[r2SCAN + SOC] SiSe₂ (P2₁/c, monoclinic), p-type carriers: highest power factor over relaxation time (300 K) = 9.1 ×10¹⁰ W/(m K² s), highest power factor over relaxation time (600 K) = 12 ×10¹⁰ W/(m K² s), highest power factor over relaxation time (900 K) = 14 ×10¹⁰ W/(m K² s)
[r2SCAN] cobaltite (CoAsS), (010) surface plane, terminated by S over Co: outer atoms move out from slab middle (S) = -0.05 Å
[r2SCAN] CrB-type YSi (Cmcm), (110) surface, ending in Y over Si: tensile surface stress averaged over directions = 1.1 N/m
[r2SCAN] Sc₈CoAl₃ (P6₃mc, hexagonal): net magnetic moment = 0.00 μB/atom
[r2SCAN+D4] Cs₂SrCdCl₆ (Fm3̄m, cubic), biaxial ε_∥ = -1.6%, (110) plane: lowest optical phonon at the zone centre (negative if imaginary) = -37.90 cm⁻¹, mean electronic relative permittivity = 2.765, long-wavelength refractive index (mean over directions) = 1.663
[r2SCAN] Ag2RhGa (P4/mmm): reflectance (450 nm) = 49 %, reflectance (550 nm) = 48 %, reflectance (633 nm) = 54 %, reflectance (650 nm) = 55 %
[HSE06] Na₈Tl₇Ni₈GeF₄₈ (C2, monoclinic) (remark: the magnetic order is undecided): largest atomic moment = 1.76 μB, magnetisation = 0.06 T, lead of parallel spins over the best other order = 0.0 meV per magnetic atom
[r2SCAN+rVV10] PbSc2Se4 (Pnma): field gradient Vzz (Pb) = 3.66 ×10²¹ V/m², field gradient's asymmetry (Pb) = 0.91
[r2SCAN+rVV10 with HSE06 band edges] CsTmZnSe₃ (Cmcm, orthorhombic), Se vacancy, site (0, 0.38, 0.56), multiplicity 8, Wyckoff letter f (remark: further charges may be stable): emission width at 300 K (electron capture at charge +1) = 0.50 eV
[r2SCAN] NbRh/diamond (111): interface energy = 2.63 J/m²
[r2SCAN] La₂Pd₃Al₂ (Cmcm, orthorhombic): width of hyperbolic range = 0.00 eV, mean interband ε2 from 800 to 2500 nm = 34
[r2SCAN+rVV10] Pt (111) on a Bi₂O₃ (010) substrate (remark: this method failed a lab check: work of separation): work of separation = 1.03 J/m²
[r2SCAN] diamond-cubic Ge (Fd3̄m, cubic), S–vacancy pair (V_Ge–S_Ge): transition level above valence band (0/-1) = 0.14 eV, transition level above valence band (-1/-2) = 0.34 eV
[r2SCAN] Sc₅Mg₄Zr (P4/mmm, tetragonal): log moment slope with log volume = 0.97, hydrostatic bulk modulus = 53.5 GPa
[HSE06] Cs₄Ag₂VPS₈ (P1̄, triclinic): density = 3.42 g/cm³
[r2SCAN] RbAmO₂ (P6₃/mmc, hexagonal): reflectance (450 nm) = 14 %, reflectance (550 nm) = 15 %, reflectance (633 nm) = 15 %, reflectance (650 nm) = 14 %